Calculated properties

crystal  space group  functional  result
WTeSe  Pnma  DFT-r2SCAN  magnetization M 0.00 μB per atom
PbBi2Si2O8  R-3m  r2SCAN+rVV10  frequency of the softest optical mode at the Brillouin-zone center -207 cm-1; maximum zone-center phonon frequency with LO-TO splitting 1009 cm-1